[r2SCAN] B2 CoGa in Pm-3m: shear modulus = 92.7 GPa, Young's modulus = 238 GPa, Poisson ratio = 0.29, density = 9.17 g/cm³, hydrostatic bulk modulus = 186 GPa, universal anisotropy index = 0.59
[r2SCAN] (10-2)-oriented tin(II) phosphate surface in P21/c, monoclinic, outermost layer O, subsurface O and 2 Sn: outer atoms move out from slab middle (O) = 0.10 Å
[HSE06 + spin-orbit coupling] In0.25Al0.75Sb/AlSb on AlSb(001): electron barrier from the first layer into the second = 0.008 eV, hole barrier from the first layer into the second = 0.185 eV, theoretical first layer's gap = 1.350 eV, theoretical second layer's gap = 1.543 eV
[r2SCAN] Ca3Au2Sn3 in Cmcm, orthorhombic: unscreened plasma energy of free electrons = 3.42 eV, least unscreened plasma energy over polarisations = 2.80 eV, lowest plasmon = 12.14 eV, sunlight absorbed by an opaque piece = 49 %, daylight through a 10 nm film = 23 %, width of hyperbolic range = 0.00 eV
[r2SCAN] CoNi9Cu2 in P4/mmm: field gradient Vzz (Co) = 2.83 ×10²¹ V/m², field gradient's asymmetry (Co) = 0.00, quadrupole coupling size (Co) = 28.7 MHz, highest NQR line (Co) = 6.16 MHz, field gradient Vzz (Cu) = 0.44 ×10²¹ V/m², field gradient's asymmetry (Cu) = 0.00
[r2SCAN] Y4RhAl12 in Im-3m, cubic: shear modulus = 70.1 GPa, Young's modulus = 167 GPa, Poisson ratio = 0.19, density = 4.08 g/cm³, hydrostatic bulk modulus = 90.3 GPa, universal anisotropy index = 0.01
[r2SCAN] Ba3Ca in P2/m, monoclinic: plasma frequency = 1.79 eV, rms Fermi velocity = 2.60 ×10⁵ m/s, lowest plasma frequency = 1.58 eV, highest plasma frequency = 2.05 eV
[r2SCAN+rVV10] AuGa2Te4 in P-42m: band centre from the Fermi level (filled shells, Te 5s) = -11.23 eV, electrons per atom (filled shells, Te 5p) = 4.2, band centre from the Fermi level (filled shells, Te 5p) = -2.78 eV
[r2SCAN] LaAg2Zn9 in R-3m: states at the Fermi level per eV per atom of its element (La 5d) = 0.69, states at the Fermi level per eV per atom of its element (La 4f) = 0.075, states at the Fermi level per eV per atom of its element (Ag 4d) = 0.043, states at the Fermi level per eV per atom of its element (Zn 3d) = 0.006
[PBEsol] CoNi2In3 in P4/mmm, tetragonal: net moment = 0.09 μB per atom
[vdW-DF-cx] TiCu2Ga in P4/mmm, tetragonal: volume = 13.5 Å³ per atom
[r2SCAN] alpha-calcium zinc phosphate: electronic permittivity = 2.75, ionic permittivity = 4.62, refractive index = 1.66, birefringence = 0.038, reflectance below the gap = 0.061, electronic polarisability = 14.5 Å³ per formula unit